Bi4SeTe5 in R-3m, rhombohedral by DFT-HSE06 → calculated smallest direct gap 0.696 eV
KSnBr3 in Cmcm by DFT-HSE06 → calculated smallest direct gap 2.868 eV, hole mass (harmonic mean over directions) 0.531 m_e
C15b CaMgNi4 by DFT-r2SCAN (remark: without LO-TO splitting) → highest zone-center phonon frequency 284 cm⁻¹
Ba2SrSbO6 in Fm-3m by DFT-r2SCAN → nearest neighbours (Sb–O) 1.97 Å, nearest neighbours (Sr–O) 2.38 Å, nearest neighbours (Ba–O) 3.08 Å